Computed values

Au₃Ag₂ in P4/m by EAM (force field) -> cell volume V 167.7 Å³, number of formula units Z 2, volume per atom 16.77 Å³
Ni₃Cd₂Sn₂ in C2/m by MACE-MPA-0 (machine-learned potential) -> cell volume V (14 atoms) 254.9 Å³, volume per atom 18.21 Å³
La3Ag3In in C2/m by DFT-r2SCAN -> cell volume V 787.6 Å³, number of atoms in the cell 28
BaPbO₃ in R3m by DFT-PBE -> cell volume V (hexagonal axes) 255.2 Å³, number of formula units Z 3